Calculated properties

PET-MAD-S 1.6 (machine-learned potential) predicts that In3NPAs in Imm2 has a volume of the conventional unit cell of 271.6 Å³ and a number of formula units Z of 2.
DFT (r2SCAN) gives the calcium zirconium iridium oxide CaZr2IrO8 in Cmmm a volume of the conventional unit cell (Z = 2) of 306.0 Å³.
DFT (r2SCAN) predicts that B2 LuCd has a volume of the conventional unit cell (Z = 1) of 48.34 Å³.
DFT (r2SCAN) gives U3Pd3Ga8 intermetallic in C2/m a volume of the conventional unit cell (Z = 2) of 519.1 Å³.
r2SCAN+rVV10 gives the radium titanium sulfide RaTiS3 in Cmc2_1 a volume of the conventional unit cell of 476.4 Å³, a number of formula units Z of 4 and a volume per atom of 23.82 Å³.
optB88-vdW gives the sodium cadmium tin sulfide Na2CdSnS4 in C2 a volume of the conventional unit cell of 428.8 Å³ and a number of atoms in the cell of 16.
DFT (PBEsol) predicts that the cadmium copper oxide CdCu2O3 in Pmmn has a volume of the conventional unit cell of 140.9 Å³ and a number of formula units Z of 2.
DFT (r2SCAN) predicts that HfTi2Mn intermetallic in Immm has a volume of the conventional unit cell (Z = 2) of 131.5 Å³ and a volume per atom of 16.44 Å³.
DFT (r2SCAN) predicts that the yttrium indium silicide Y11In6Si4 in I4/mmm has a volume of the conventional unit cell of 2142 Å³, a number of formula units Z of 4 and a volume per atom of 25.50 Å³.
DFT (PBEsol) gives lanthanum diarsenide in P2_1/c a volume of the conventional unit cell (Z = 4) of 290.4 Å³.
DFT (PBEsol) predicts that the zirconium antimonide Zr5Sb4 in P6_3/mcm has a volume of the conventional unit cell of 387.4 Å³ and a number of atoms in the cell of 18.
SevenNet-0 (machine-learned potential) gives HgZn3STe3 in P3m1 a volume of the conventional unit cell of 230.6 Å³, a number of atoms in the cell of 8 and a volume per atom of 28.82 Å³.
PET-OMAD-S (machine-learned potential) gives the strontium rhodium phosphide SrRh2P2 in I4/mmm a volume of the conventional unit cell of 179.1 Å³ and a number of atoms in the cell of 10.
DFT-LDA predicts that InAlPAs in P3m1 has a volume of the conventional unit cell (4 atoms) of 94.22 Å³.
r2SCAN+D3(BJ)-ATM predicts that Ca2MgSe3 in Immm has a volume of the conventional unit cell (12 atoms) of 286.9 Å³ and a volume per atom of 23.91 Å³.
AM05 predicts that B-type lutetium(III) oxide has a volume of the conventional unit cell of 383.6 Å³ and a number of atoms in the cell of 30.